According to r2SCAN with HSE06 band edges, the point defect O(i) in strontium orthogermanate (#33) (remark: further charges may be stable) has a number of unpaired electrons in the +2 charge state of 0.00, a number of unpaired electrons in the +1 charge state of 1, a number of unpaired electrons in the 0 charge state of 0.00 and a number of unpaired electrons in the -2 charge state of 0.00. According to r2SCAN with HSE06 band edges, the point defect Y(i) in tetragonal yttrium niobate (#88) (remark: further charges may be stable) has a number of unpaired electrons in the +3 charge state of 0.00, a number of unpaired electrons in the +2 charge state of 1, a number of unpaired electrons in the 0 charge state of 1 and a number of unpaired electrons in the -1 charge state of 0.00. At the r2SCAN+rVV10 with HSE06 band edges level, the point defect v(As) in SrCa8As6 (#148) (remark: further charges may be stable) shows a number of unpaired electrons in the +2 charge state of 1 and a number of unpaired electrons in the +1 charge state of 0.00. At the r2SCAN with HSE06 band edges level, the point defect F(O) in Al4SnO7 (#31) (4b site (0.15, 0.2, 0.66)) shows a number of unpaired electrons in the +1 charge state of 0.00, a number of unpaired electrons in the 0 charge state of 1 and a number of unpaired electrons in the -1 charge state of 0.00. According to r2SCAN with HSE06 band edges, the point defect Mg(i) in brannerite-type magnesium metavanadate (remark: further charges may be stable) has a number of unpaired electrons in the +2 charge state of 0.00 and a number of unpaired electrons in the +1 charge state of 1. At the r2SCAN with HSE06 band edges level, interstitial Zn in MgZn2O3 (Imm2) (remark: further charges may be stable) shows a number of unpaired electrons in the +2 charge state of 0.00 and a number of unpaired electrons in the +1 charge state of 1. According to r2SCAN with HSE06 band edges, the point defect v(Mg) in LiNbO3-type magnesium titanate (#161) has a number of unpaired electrons in the +3 charge state of 1, a number of unpaired electrons in the +2 charge state of 0.00, a number of unpaired electrons in the +1 charge state of 1, a number of unpaired electrons in the 0 charge state of 0.00 and a number of unpaired electrons in the -2 charge state of 0.00. At the r2SCAN with HSE06 band edges level, the point defect Cu(Zn) in kesterite copper zinc germanium sulfide (remark: further charges may be stable) shows a number of unpaired electrons in the 0 charge state of 1 and a number of unpaired electrons in the -1 charge state of 0.00.